Computed values

Q: What does DFT-PBEsol give for AlMnAg2S4 (C2)?
A: The cell volume V is 329.4 Å³ and the number of atoms in the cell is 16.

Task: estimate the r2SCAN+rVV10 result for TaPtSe5 (Cmcm).
Answer: unit-cell volume 636.7 Å³ and number of atoms in the cell 28

Task: estimate the DFT-PBEsol result for FeTaN4 (P21212).
Answer: cell volume 105.0 Å³, number of formula units Z 2 and volume per atom 8.754 Å³

Task: estimate the DFT-r2SCAN result for InZr4Ge7 (I-4m2).
Answer: conventional cell volume 448.6 Å³ and number of atoms in the cell 24

Q: What does HSE12 give for WS2O (Cmme) (remark: doubtful: it relaxed to a cell whose proportions differ from the given one's by over 8%)?
A: The volume of the unit cell is 420.1 Å³, the number of formula units Z is 4 and the volume per atom is 26.26 Å³.

Task: estimate the RPBE result for ZnCdMg2O4 (R-3m).
Answer: volume of the conventional unit cell (hexagonal axes) 267.6 Å³, number of atoms in the cell 24 and volume per atom 11.15 Å³

Task: estimate the r2SCAN+U result for MnBiLi4O6 (C2).
Answer: unit-cell volume (24 atoms) 235.2 Å³ and volume per atom 9.800 Å³

Task: estimate the PET-OMAD-S (machine-learned potential) result for VZnAgS4 (I-4).
Answer: volume of the conventional unit cell 305.2 Å³ and number of formula units Z 2

Task: estimate the DFT-PBEsol result for MgAu2 (I4/mmm).
Answer: cell volume (Z = 2) 103.0 Å³

Task: estimate the DFT-r2SCAN result for Chevrel-phase Mo6HgS8.
Answer: conventional cell volume (hexagonal axes) 842.0 Å³, number of formula units Z 3 and volume per atom 18.71 Å³

Q: What does DFT-PBEsol give for Zn4AuCuLa2Ge2 (Amm2)?
A: The unit cell volume is 378.1 Å³ and the number of atoms in the cell is 20.

Q: What does DFT-PBE give for face-centered cubic elemental ruthenium?
A: The volume of the unit cell is 55.25 Å³ and the number of atoms in the cell is 4.

Task: estimate the rev-vdW-DF2 result for rock salt stannous selenide.
Answer: volume of the unit cell (8 atoms) 218.8 Å³

Task: estimate the DFT-r2SCAN result for Ca3Hf2S7 (I4/mmm).
Answer: unit cell volume 574.8 Å³ and number of atoms in the cell 24

Q: What does WC give for SnS2 (stannic sulfide) (Fd-3m)?
A: The volume of the unit cell is 1111 Å³ and the number of formula units Z is 16.

Q: What does r2SCAN+U give for Ti3Li2O6 (Fdd2)?
A: The conventional cell volume is 871.2 Å³, the number of atoms in the cell is 88 and the volume per atom is 9.900 Å³.